DFT results

BiIn2Te2 (R-3m, rhombohedral); r2SCAN+rVV10; unit cell volume (hexagonal axes): 1074 Å³; number of formula units Z: 6; volume per atom: 35.80 Å³
PbZrN2 (R-3m); r2SCAN+SOC; unit cell volume (hexagonal axes, Z = 3): 177.9 Å³
ZrGeTe4 (Cmc21); LAK; unit cell volume: 805.9 Å³; number of formula units Z: 4; volume per atom: 33.58 Å³
Fe7Mn2Si3 (P21/m, monoclinic); r2SCAN meta-GGA; unit cell volume: 281.0 Å³; number of formula units Z: 2; volume per atom: 11.71 Å³
hcp Pb (P63/mmc); PET-OMat-S (machine-learned potential); unit cell volume (2 atoms): 64.90 Å³
GeLaO6Te (P312, trigonal); r2SCAN meta-GGA; unit cell volume (9 atoms): 123.6 Å³
6H-perovskite Ba3Ir2NiO9; r2SCAN+U; unit cell volume (Z = 2): 409.8 Å³; volume per atom: 13.66 Å³
GeSbScTe4 (Cm, monoclinic); rev-vdW-DF2; unit cell volume (28 atoms): 858.0 Å³